Al2GeS (I-42d), temperature: 300, grain: 20 | r2SCAN+rVV10 | κL,c(300 K) from DFT (r2SCAN) + phonon BTE 17.98 W m⁻¹ K⁻¹
MgSi2C2 (R-3m), temperature: 300 | r2SCAN | κL,c(300 K) from DFT (r2SCAN) + phonon BTE 34.28 W m⁻¹ K⁻¹